HfRhPtIn (space group F-43m, cubic) was studied in DFT (r2SCAN), where its E above hull equals 72 meV/atom, its atomisation energy per atom equals 5.82 eV atom⁻¹, its N(E_F) equals 0.51 per eV per atom, its bare electronic specific heat coefficient γ equals 4.80 mJ/(mol K²), its crystal density equals 14.23 g/cm^3 and its formation energy with SOC equals -0.843 eV atom⁻¹.
Within DFT (r2SCAN), SrMg16Al12 (space group I-43m, cubic) is found to have an E above hull of 19 meV/atom, an atomisation energy per atom of 2.53 eV atom⁻¹, a N(E_F) of 0.34 per eV per atom, a bare electronic specific heat coefficient γ of 23.2 mJ/(mol K²) and a crystal density of 2.27 g/cm^3.
Measurements on K3PO4 (Pnma) find a heat capacity of 164.85 J/(mol K) (298.15 K). Within DFT (r2SCAN), K3PO4 (space group Pnma) is found to have a heat capacity at constant volume (50 K) of 45.6 J/(mol K), a heat capacity at constant volume (100 K) of 92.8 J/(mol K), a heat capacity at constant volume (200 K) of 132.0 J/(mol K), a heat capacity at constant volume (298 K) of 152.8 J/(mol K), a heat capacity at constant volume (600 K) of 181.6 J/(mol K) and a heat capacity at constant volume (1000 K) of 192.0 J/(mol K).
Experiment gives BaTaS3 (P63/mmc) a density of 5.8 g/cm³ (hexagonal, BaVS3 type). Within DFT (r2SCAN), BaTaS3 (space group P63/mmc) is found to have an E above hull of 14 meV/atom, an atomisation energy per atom of 5.53 eV atom⁻¹, a N(E_F) of 0.23 per eV per atom, a bare electronic specific heat coefficient γ of 2.75 mJ/(mol K²), a crystal density of 5.82 g/cm^3 and a formation energy with SOC of -1.753 eV atom⁻¹.
When HgPt2Se3 (P-3m1) is measured, the density is 10.9 g/cm³ (jacutingaite, synthetic). HgPt2Se3 (space group P-3m1, trigonal) was studied in DFT (r2SCAN), where its E above hull equals 0.0 meV/atom, its atomisation energy per atom equals 3.67 eV atom⁻¹, its N(E_F) equals 0.12 per eV per atom, its bare electronic specific heat coefficient γ equals 1.62 mJ/(mol K²), its crystal density equals 10.64 g/cm^3 and its formation energy with SOC equals -0.416 eV atom⁻¹.
Cu2PtNi (space group Pmmm) was studied in PBEsol+DMFT, where its Sommerfeld coefficient γ equals 14.380 mJ/(mol K²).
FeRh12Pt3 (space group P4/mmm, tetragonal) was studied in DFT (r2SCAN), where its E above hull equals 35 meV/atom, its atomisation energy per atom equals 5.48 eV atom⁻¹, its N(E_F) equals 1.33 per eV per atom, its bare electronic specific heat coefficient γ equals 50.1 mJ/(mol K²), its crystal density equals 13.95 g/cm^3 and its formation energy with SOC equals -0.046 eV atom⁻¹.
MgPd2Al (space group Fm-3m, cubic) was studied in DFT-PBEsol, where its lowest optical phonon frequency at Γ (imaginary shown as negative) equals 126.2 cm^-1, its average linear thermal expansion coefficient at 300 K equals 13.30 ×10⁻⁶ K⁻¹, its heat-capacity-weighted average of the mode Grüneisen parameters at 300 K equals 2.099, its molar heat capacity at constant pressure and 300 K equals 95.48 J/(mol K) and its S_298.15 equals 127.96 J/(mol K).
La2RhCuAs2O2 (space group P-4m2) was studied in DFT (r2SCAN), where its lattice vibrational entropy at 50 K equals 34.4 J/(mol K), its lattice vibrational entropy at 100 K equals 95.2 J/(mol K), its lattice vibrational entropy at 200 K equals 194.4 J/(mol K), its lattice vibrational entropy at 298 K equals 264.0 J/(mol K), its lattice vibrational entropy at 600 K equals 396.8 J/(mol K) and its lattice vibrational entropy at 1000 K equals 497.6 J/(mol K).
TiMnIr6 (space group P4/mmm) was studied in DFT (r2SCAN), where its E above hull equals 20 meV/atom, its atomisation energy per atom equals 6.83 eV atom⁻¹, its N(E_F) equals 0.80 per eV per atom, its bare electronic specific heat coefficient γ equals 15.04 mJ/(mol K²), its crystal density equals 18.46 g/cm^3 and its formation energy with SOC equals -0.499 eV atom⁻¹.
Within DFT (r2SCAN), MgNi4Al3 (space group R-3m, rhombohedral) is found to have an E above hull of 12 meV/atom, an atomisation energy per atom of 4.43 eV atom⁻¹, a N(E_F) of 0.45 per eV per atom, a bare electronic specific heat coefficient γ of 8.40 mJ/(mol K²) and a crystal density of 5.81 g/cm^3.
ZrVRu2 (space group P4/mmm) was studied in PBEsol+DMFT, where its Sommerfeld coefficient γ equals 14.996 mJ/(mol K²).